Computed values

Formula; Space group; Case; Theory; Remark; Result
PbZnSeTe; -; 2D slab; r2SCAN+D3(BJ); doubtful; electron affinity 4.23 eV
Sb4(P2Se6)3; P21/c, monoclinic; S substituting for Se (SSe), 4e site, x = 0.43, y = 0.14, z = 0.38, in the growth limit that most favours the defect; r2SCAN+rVV10 with HSE06 band edges; -; formation energy for EF in the middle of the band gap -0.02 eV
RbTl2Rh3F12; R-3m, rhombohedral; -; r2SCAN meta-GGA; -; "modulus of rigidity 15.1 GPa; Young's modulus (Y) 39.4 GPa; negative ratio of transverse to axial strain 0.30; density 5.86 g/cm³; bulk modulus of elasticity 30.3 GPa; universal anisotropy 2.6"
C3H4KN7O; P21, monoclinic; -; r2SCAN+rVV10; -; "mean onsite force constant of the potassium atoms 45 N/m; mean onsite force constant of the carbon atoms 853 N/m; mean onsite force constant of the oxygen atoms 534 N/m; mean onsite force constant of the nitrogen atoms 630 N/m; mean onsite force constant of the hydrogen atoms 240 N/m"